Computed values

## CsRb2PaS4 (space group #12)
r²SCAN+SOC results
r²SCAN energy gap with spin-orbit interaction: 1.69 eV

## RbLiHfSe3 (space group #63)
r²SCAN+SOC results
r²SCAN energy gap with spin-orbit interaction: 1.35 eV

## C4H16CaCl2N8O4 (space group P21/c)
r²SCAN+SOC results
r²SCAN energy gap with spin-orbit interaction: 5.91 eV

## BaH(OH) (space group #129)
r²SCAN+SOC results
r²SCAN energy gap with spin-orbit interaction: 3.31 eV

## Li6O(AsO4)I (space group F-43m)
r²SCAN+SOC results
r²SCAN energy gap with spin-orbit interaction: 4.31 eV

## C19H20O (space group #36)
r²SCAN+SOC results
r²SCAN energy gap with spin-orbit interaction: 3.72 eV

## C11H13N2O5PZn (space group #4)
r²SCAN+SOC results
r²SCAN energy gap with spin-orbit interaction: 3.53 eV

## Rb2ZrF6 (space group #164)
r²SCAN+SOC results
r²SCAN energy gap with spin-orbit interaction: 7.60 eV

## cubic antiperovskite Na3OI
r²SCAN+SOC results
r²SCAN energy gap with spin-orbit interaction: 2.80 eV

## BaB5O7F3 (space group #36)
r²SCAN+SOC results
r²SCAN energy gap with spin-orbit interaction: 7.28 eV

## KLiHfO3 (space group Cmcm)
r²SCAN+SOC results
r²SCAN energy gap with spin-orbit interaction: 4.68 eV

## C10H9NO6 (space group #2)
r²SCAN+SOC results
r²SCAN energy gap with spin-orbit interaction: 3.20 eV

## Na2MoO3(SeO3) (space group #198)
r²SCAN+SOC results
r²SCAN energy gap with spin-orbit interaction: 4.02 eV

## CaCuScTe2Se (space group #63)
r²SCAN+SOC results
r²SCAN energy gap with spin-orbit interaction: 0.42 eV

## Mg3Nb2O8 (space group #64)
r²SCAN+SOC results
r²SCAN energy gap with spin-orbit interaction: 4.99 eV